DFT results

Task: estimate the r2SCAN+U result for FeTiO3 in P-1.
Answer: volume of the conventional unit cell (10 atoms) 106.5 Å³

Task: estimate the DFT (r2SCAN) result for LaZn3P3 in P63/m.
Answer: volume of the unit cell 314.7 Å³ and number of formula units Z 2

Q: What does DFT (r2SCAN) give for monoclinic NaMoF4 in P21/c, No. 14?
A: The unit-cell volume (Z = 8) is 653.8 Å³.

Q: What does PET-OMat-S (machine-learned potential) give for rhombohedral MgHgZn4S6 in R3m, No. 160?
A: The unit-cell volume (hexagonal axes, 36 atoms) is 782.0 Å³.

Task: estimate the EAM (force field) result for orthorhombic CoPtNiAl in Pmmm, No. 47.
Answer: volume of the conventional unit cell (Z = 1) 51.95 Å³

Task: estimate the PBE0 result for pyrite-type RhSe2 in Pa-3, No. 205.
Answer: cell volume V 217.6 Å³ and number of atoms in the cell 12

Q: What does DFT (PBE) give for SiGe in C2/c?
A: The cell volume is 353.8 Å³, the number of atoms in the cell is 16 and the volume per atom is 22.11 Å³.

Task: estimate the DFT (PBE) result for trigonal HfNb2CN2 in P-3m1, No. 164.
Answer: volume of the unit cell 68.21 Å³, number of atoms in the cell 6 and volume per atom 11.37 Å³